Simulation summary

compound, space group, system, functional, remark, result
Au₅MnPd₆, Cmmm, -, DFT (r2SCAN), -, energy above the convex hull 6 meV per atom; cohesive energy per atom 3.95 eV/atom; density of states at the Fermi level 0.44 per eV per atom; unrenormalised electronic heat capacity coefficient 12.6 mJ/(mol K²); density 14.56 g/cc; formation energy with SOC -0.215 eV/atom
CrCo2Os, Cmcm, -, DFT (r2SCAN), -, energy above the convex hull 112 meV per atom; cohesive energy per atom 5.15 eV/atom; density of states at the Fermi level 0.55 per eV per atom; unrenormalised electronic heat capacity coefficient 5.20 mJ/(mol K²); density 12.54 g/cc; formation energy with SOC 0.112 eV/atom
Zr6Rh2N, P21/c, -, DFT (r2SCAN), -, energy above the convex hull 54 meV per atom; cohesive energy per atom 6.34 eV/atom; density of states at the Fermi level 0.71 per eV per atom; unrenormalised electronic heat capacity coefficient 15.03 mJ/(mol K²); density 7.36 g/cc
"amorphous Sb-Te-Se (23 at.% Te and 18 at.% Se, balance Sb)", -, -, r2SCAN+rVV10, a learned potential made the glass, vibrational entropy S_vib at room temperature 5.83 k_B per atom; zero-point vibrational energy 18.5 meV per atom
Se₂TeY₂, Immm, -, r2SCAN+rVV10, -, vibrational entropy at 50 K 31.0 J/(mol K); vibrational entropy at 100 K 81.0 J/(mol K); vibrational entropy at 200 K 154.0 J/(mol K); vibrational entropy at 298 K 201.0 J/(mol K); vibrational entropy at 600 K 286.5 J/(mol K); vibrational entropy at 1000 K 349.5 J/(mol K)
HfV2WN2, P4mm, "(110) surface, 4.3 Å film", PBEsol+DMFT, -, Sommerfeld coefficient γ 35.934 mJ/(mol K²)
Ca2RuO4, Cmce, at 4 GPa, PBEsol+DMFT, -, Sommerfeld coefficient γ 46.970 mJ/(mol K²)
telluronevskite (Bi₃Se₂Te), P3̄m1, -, r2SCAN+rVV10, -, energy above the convex hull 2 meV per atom; cohesive energy per atom 2.91 eV/atom; density of states at the Fermi level 0.05 per eV per atom; unrenormalised electronic heat capacity coefficient 0.66 mJ/(mol K²); density 7.98 g/cc; formation energy with SOC -0.260 eV/atom
Ni₂O₈PtU, Cmmm, -, r2SCAN+U, -, energy above the convex hull 52 meV per atom; density of states at the Fermi level 0.15 per eV per atom; unrenormalised electronic heat capacity coefficient 4.2 mJ/(mol K²); density 8.32 g/cc; electronic density of states N(E_F) with SO coupling 0.17 per eV per atom
K3NaNi2Cl9, P-3m1, -, r2SCAN+U, -, energy above the convex hull 79 meV per atom; density of states at the Fermi level 0.23 per eV per atom; unrenormalised electronic heat capacity coefficient 8.0 mJ/(mol K²); density 2.65 g/cc
Ba₄BrPt₂, R3̄m, -, "r2SCAN+rVV10, harmonic, at constant volume", -, r2SCAN harmonic phonon heat capacity at 298 K 172.9 J/(mol K)
VW, Cmmm, -, PBEsol+DMFT, -, Sommerfeld coefficient γ 5.122 mJ/(mol K²)
AlCo₇MoTa₃, P3m1, -, PBEsol+DMFT, -, Sommerfeld coefficient γ 51.38 mJ/(mol K²)
Hf₂N₆Sc₃Zr, C2/m, -, DFT (r2SCAN), -, energy above the convex hull 9 meV per atom; cohesive energy per atom 7.04 eV/atom; density of states at the Fermi level 0.23 per eV per atom; unrenormalised electronic heat capacity coefficient 6.4 mJ/(mol K²); density 7.99 g/cc; formation energy with SOC -2.104 eV/atom
BaCa₂Ga₂, C2/m, -, DFT (r2SCAN), -, energy above the convex hull 60 meV per atom; cohesive energy per atom 2.76 eV/atom; density of states at the Fermi level 0.73 per eV per atom; unrenormalised electronic heat capacity coefficient 8.60 mJ/(mol K²); density 3.45 g/cc
Nb₂O₆Y, C2/m, "(010) slab, film 3.8 angstroms in thickness", PBEsol+DMFT, -, Sommerfeld coefficient γ 10.368 mJ/(mol K²)
F₁₂Mn₄Rb₃, Im3̄m, -, r2SCAN+U, -, energy above the convex hull 14 meV per atom; density of states at the Fermi level 0.15 per eV per atom; unrenormalised electronic heat capacity coefficient 6.8 mJ/(mol K²); density 4.08 g/cc
MnNaRbS₃, P1̄, -, r2SCAN+rVV10, -, energy above the convex hull 74 meV per atom; cohesive energy per atom 3.52 eV/atom; density of states at the Fermi level 0.16 per eV per atom; unrenormalised electronic heat capacity coefficient 2.28 mJ/(mol K²); density 3.07 g/cc
AgSr₄Zn₂, I4/mmm, -, DFT (r2SCAN), -, energy above the convex hull 74 meV per atom; cohesive energy per atom 1.98 eV/atom; density of states at the Fermi level 0.64 per eV per atom; unrenormalised electronic heat capacity coefficient 10.57 mJ/(mol K²); density 4.12 g/cc
perovskite HoO₃Sc, -, -, "r2SCAN, harmonic, at constant volume", -, r2SCAN harmonic phonon heat capacity at 298 K 98.0 J/(mol K)
Al₄AuCa₂Pd, Amm2, -, DFT (r2SCAN), -, energy above the convex hull 23 meV per atom; cohesive energy per atom 3.92 eV/atom; density of states at the Fermi level 0.36 per eV per atom; unrenormalised electronic heat capacity coefficient 6.88 mJ/(mol K²); density 5.08 g/cc; formation energy with SOC -0.674 eV/atom
Al₄CoRh₂, P4/mmm, -, PBEsol+DMFT, -, Sommerfeld coefficient γ 9.303 mJ/(mol K²)
Co₂GeY₆, Immm, -, DFT (r2SCAN), -, energy above the convex hull 61 meV per atom; cohesive energy per atom 4.49 eV/atom; density of states at the Fermi level 0.68 per eV per atom; unrenormalised electronic heat capacity coefficient 14.49 mJ/(mol K²); density 5.42 g/cc
Ni₃Pt₁₂Ru, P4/mmm, -, DFT (r2SCAN), -, energy above the convex hull 28 meV per atom; cohesive energy per atom 5.58 eV/atom; density of states at the Fermi level 1.19 per eV per atom; unrenormalised electronic heat capacity coefficient 45.0 mJ/(mol K²); density 18.73 g/cc; formation energy with SOC -0.046 eV/atom
HfZrAs2Se2, Imm2, -, DFT (r2SCAN), -, energy above the convex hull 23 meV per atom; cohesive energy per atom 5.04 eV/atom; density of states at the Fermi level 0.14 per eV per atom; unrenormalised electronic heat capacity coefficient 1.92 mJ/(mol K²); density 7.83 g/cc; formation energy with SOC -1.233 eV/atom
AuNb, Pmma, -, PBEsol+DMFT, -, Sommerfeld coefficient γ 3.814 mJ/(mol K²)
CuNi₁₄Si, Amm2, -, DFT (r2SCAN), -, energy above the convex hull 48 meV per atom; cohesive energy per atom 4.67 eV/atom; density of states at the Fermi level 1.02 per eV per atom; unrenormalised electronic heat capacity coefficient 38.7 mJ/(mol K²); density 8.97 g/cc
CMo₂Pt, P3̄m1, -, DFT (r2SCAN), -, energy above the convex hull 109 meV per atom; cohesive energy per atom 6.28 eV/atom; density of states at the Fermi level 0.71 per eV per atom; unrenormalised electronic heat capacity coefficient 6.72 mJ/(mol K²); density 12.79 g/cc; formation energy with SOC -0.141 eV/atom
Ca6ZnGa, I4/mmm, -, DFT (r2SCAN), -, energy above the convex hull 27 meV per atom; cohesive energy per atom 2.30 eV/atom; density of states at the Fermi level 0.66 per eV per atom; unrenormalised electronic heat capacity coefficient 12.40 mJ/(mol K²); density 2.35 g/cc
AgLa₄Rh, F4̄3m, -, DFT (r2SCAN), -, energy above the convex hull 11 meV per atom; cohesive energy per atom 4.40 eV/atom; density of states at the Fermi level 1.03 per eV per atom; unrenormalised electronic heat capacity coefficient 14.52 mJ/(mol K²); density 7.18 g/cc
BaNi₂P₂, I4/mmm, -, PBEsol+DMFT at 600 K with a fixed double counting, -, share of the density of states projected onto magnetic ions at the poorer gap edge in dynamical mean-field theory (0 if there is no gap or a wide band sets it) 0.00 %; electronic heat capacity coefficient by DMFT 9.0 mJ/(mol K²)
PdSbTe, P213, -, DFT (r2SCAN), -, energy above the convex hull 0.0 meV per atom; cohesive energy per atom 3.35 eV/atom; density of states at the Fermi level 0.44 per eV per atom; unrenormalised electronic heat capacity coefficient 3.15 mJ/(mol K²); density 8.18 g/cc; formation energy with SOC -0.366 eV/atom